Sn2Ge2O7 in P-1 by r2SCAN -> C11 187 GPa, C12 38.2 GPa, C13 47.8 GPa, C22 166 GPa, C23 46.1 GPa, C33 146 GPa
Ag$_2$Al$_7$ in #162 by r2SCAN -> C11 143 GPa, C12 61.9 GPa, C13 79.9 GPa, C33 137 GPa, C44 46.3 GPa, C15 -13.9 GPa
FeCo$_2$SnN in #123 by r2SCAN -> C11 312 GPa, C12 141 GPa, C13 105 GPa, C33 338 GPa, C44 70.2 GPa, C66 104 GPa
Sb$_2$S$_6$O$_{21}$ in #2 by r2SCAN+rVV10 -> C24 6.5 GPa, C25 -1.6 GPa, C26 -2.8 GPa, C34 3.6 GPa, C35 -1.7 GPa, C36 -2.5 GPa
Sc$_3$PbC in #221 by r2SCAN -> C11 225 GPa, C12 43.5 GPa, C44 79.3 GPa
CaLaCrVO$_6$ in #7 by r2SCAN+U -> C11 320 GPa, C12 143 GPa, C13 136 GPa, C22 292 GPa, C23 112 GPa, C33 324 GPa
LaNiIr$_2$ in #166 by r2SCAN -> C11 289 GPa, C12 168 GPa, C13 121 GPa, C33 273 GPa, C44 62.0 GPa, C14 9.0 GPa
RhPtZn$_4$ in #12 by r2SCAN -> C11 231 GPa, C12 152 GPa, C13 113 GPa, C22 187 GPa, C23 129 GPa, C33 233 GPa